r2SCAN with hybrid band edges predicts that amorphous Y0.9Nb0.1O0.97N0.42 on GaN (remark: a learned potential made the glass) has a hole barrier height of -0.247 eV. r²SCAN predicts that KGaAs2O7 in P-1 has a Bader volume averaged over K sites of 20.4 Å³, a Bader volume averaged over Ga sites of 6.8 Å³, a Bader volume averaged over As sites of 7.8 Å³ and a Bader volume averaged over O sites of 15.5 Å³. HSE06 gives NiMgFrF₆ in #74 a calculated band gap of 3.1 eV. r2SCAN+U gives NiP2O6 in C2/c a K/G of 1.64, a longitudinal acoustic velocity of 7.09 km s⁻¹, a transverse sound velocity of 4.11 km s⁻¹, a v_m of 4.56 km s⁻¹, a Debye temperature of 609 K and a minimal lattice thermal conductivity (k_min) of 1.7 W/m-K. r2SCAN+rVV10 predicts that the Hg₄TeSe₃(110) surface in #31 (terminated by HgTe over HgSe) has a surface energy of 0.2 J m⁻². PET-OMat-S (machine-learned potential) gives TiVSi in P4/nmm (remark: without LO-TO splitting) a highest-frequency Γ mode without LO–TO splitting of 395 1/cm. SCAN+rVV10 gives a neutral Ag monovacancy (VAg) (next to 6 Ag and 6 Al) in Al₅Ag₃ in #10 (32-atom supercell) a mean density of states in a window of roughly ±0.4 eV centred on E_F of 0.301 states/eV per atom. r2SCAN with HSE06 band edges gives a Si-for-Ga substitution (SiGa) in GaZn₂O₂N in #36 (chemical potential limit: equilibrium with host decomposition phases) a defect formation enthalpy with the Fermi energy at midgap of -0.79 eV.